Simulation summary

Ta₂NbCo₉ (space group No. 166), (0001) facet, 12.3 Å film by PBEsol+DMFT => Sommerfeld parameter γ 72.19 mJ/(mol K²)
HfRu₂Cd (space group No. 123) by PBEsol+DMFT => Sommerfeld parameter γ 19.764 mJ/(mol K²)
ScCo₂Pb (space group No. 225) by PBEsol+DMFT => Sommerfeld parameter γ 40.60 mJ/(mol K²)
ZrMoSi6 (space group P4/mmm) by PBEsol+DMFT => Sommerfeld parameter γ 16.664 mJ/(mol K²)
Pd₂P (space group No. 225), on the lattice of Cu2P by PBEsol+DMFT => Sommerfeld parameter γ 3.843 mJ/(mol K²)
Zr₃Ti₃Sn₂Si (space group No. 189) by PBEsol+DMFT => Sommerfeld parameter γ 12.942 mJ/(mol K²)
Zr₂CoSi₂ (space group No. 71) by PBEsol+DMFT => Sommerfeld parameter γ 8.060 mJ/(mol K²)
Cu₂Co₃In₃ (space group No. 189) by PBEsol+DMFT => Sommerfeld parameter γ 74.264 mJ/(mol K²)
PdPt3Ag2Ga2 (space group I4mm) by PBEsol+DMFT => Sommerfeld parameter γ 5.136 mJ/(mol K²)
Nb₂Al (space group No. 139) by PBEsol+DMFT => Sommerfeld parameter γ 9.756 mJ/(mol K²)
CaMgRh₂N₂ (space group No. 123) by PBEsol+DMFT => Sommerfeld parameter γ 7.896 mJ/(mol K²)
YNi₂P₂ (space group No. 164) by PBEsol+DMFT => Sommerfeld parameter γ 9.450 mJ/(mol K²)
ScCu2O4 (space group I41/a) by PBEsol+DMFT => Sommerfeld parameter γ 26.908 mJ/(mol K²)
Rh2Co3PtAl2 (space group Pmmm) by PBEsol+DMFT => Sommerfeld parameter γ 73.432 mJ/(mol K²)
HfTiZrSn (space group P4mm) by PBEsol+DMFT => Sommerfeld parameter γ 13.396 mJ/(mol K²)
WNi₂Si₃ (space group No. 26) by PBEsol+DMFT => Sommerfeld parameter γ 3.336 mJ/(mol K²)
CoPd₂Zn (space group No. 99), +1.5% biaxial strain in the (001) plane by PBEsol+DMFT => Sommerfeld parameter γ 35.188 mJ/(mol K²)
MnNiSeS (space group No. 25), +1% uniaxial strain along [010] by PBEsol+DMFT => Sommerfeld parameter γ 12.500 mJ/(mol K²)
Co₂InGe (space group No. 225) by PBEsol+DMFT => Sommerfeld parameter γ 34.420 mJ/(mol K²)
ε-Fe2N-type V₂C by PBEsol+DMFT => Sommerfeld parameter γ 3.771 mJ/(mol K²) [experimental value: VC0.5 (alloy, orthorhombic, Pbcn): Sommerfeld coefficient 2.27 mJ/(mol K²)]
Fe₆Ga₂Al (space group No. 12) by PBEsol+DMFT => Sommerfeld parameter γ 234.81 mJ/(mol K²)
ZrTi₂CuCd₂ (space group No. 139), on the lattice of ZrTi2CuIn2 by PBEsol+DMFT => Sommerfeld parameter γ 28.566 mJ/(mol K²)
CuPdAs (space group No. 216) by PBEsol+DMFT => Sommerfeld parameter γ 3.627 mJ/(mol K²)
BaCuO₂ (space group No. 65) by PBEsol+DMFT => Sommerfeld parameter γ 2.000 mJ/(mol K²)